At the r2SCAN level, the BaAg₂GeTe₄(010) surface in I222 shows a VBM depth below vacuum of 5.01 eV. According to r2SCAN+U, the (001) surface of CaGe2VO7 in C2 (ending in O over Ge, from the bulk band edges) has a VBM depth below vacuum of 5.62 eV. At the r2SCAN+rVV10 level, the CsO₃Cl(112̄0) surface in R3m (12.7 Å thick) shows a VBM depth below vacuum of 6.64 eV. At the r2SCAN level, the Ba₂GeBi₂(010) surface in C2/m (9.2 Å thick) shows a VBM depth below vacuum of 3.32 eV. At the TM level, the ordered Hg₀.₅Zn₀.₅Se₀.₅Te₀.₅(100) surface in Pmn2₁ (6.4 Å thick) shows a VBM depth below vacuum of 5.31 eV. According to HSE06, the Cu₂SiO₃(100) surface in Imm2 (outermost layer Cu₂SiO₃, subsurface Cu₂SiO₃, from the bulk band edges) has a VBM depth below vacuum of 6.98 eV. At the HSE06 level, a (110)-oriented surface of LiSr₂Fe₂N₃ (lithium strontium iron nitride) in C2/c (outermost layer FeN, subsurface Sr, from the bulk band edges) shows a VBM depth below vacuum of 3.05 eV. At the r2SCAN+D3(BJ) level, a 2D sheet of ordered InSe₀.₅S₀.₅ in Pmn2₁ (layer number N = 1) shows a VBM depth below vacuum of 6.41 eV. According to r2SCAN+U, a (105)-oriented surface of Nd₄Ni₃O₈ (neodymium nickel oxide) in I4/mmm (outermost layer half a plane of Nd₂O, subsurface Ni, from the bulk band edges) (remark: 4f levels left out) has a VBM depth below vacuum of 3.79 eV. At the HSE06 level, a (211)-oriented surface of MnF₄ (manganese fluoride) in I4₁/a (outermost layer F, subsurface F and 3 F, from the bulk band edges) shows a VBM depth below vacuum of 11.52 eV. At the r2SCAN level, a (011̄2)-oriented surface of Sr₃ZnNb₂O₉ (strontium zinc niobium oxide) in P3̄m1 shows a VBM depth below vacuum of 5.81 eV. According to HSE06, the Ba₂Bi₂O₂Se₃(201̄) surface in C2/m (outermost layer Se, subsurface Bi, from the bulk band edges) has a VBM depth below vacuum of 5.15 eV. At the r2SCAN+rVV10 level, a (102)-oriented surface of CsI₄ (cesium iodide) in P2₁/c (outermost layer I, subsurface CsI, from the bulk band edges) shows a VBM depth below vacuum of 5.91 eV. According to r2SCAN+U, the columbite CoNb₂O₆(010) surface (outermost layer 6 O, subsurface Co, from the bulk band edges) has a VBM depth below vacuum of 7.50 eV. According to r2SCAN, a (113̄)-oriented surface of NaNd₂OsO₆ (sodium neodymium osmium oxide) in P2₁/c (outermost layer O, subsurface 2 O, from the bulk band edges) (remark: 4f levels left out) has a VBM depth below vacuum of 4.91 eV. According to r2SCAN+rVV10, the RbHgSbSe₃(001) surface in P2₁/c (outermost layer Sb, subsurface Se, from the bulk band edges) has a VBM depth below vacuum of 4.53 eV.